DFT results

Within HSE06 hybrid DFT, Rb2Ga2As2O [C2/m] is found to have a mean distance from the Ga site to its first shell of neighbours of 1.873 Å.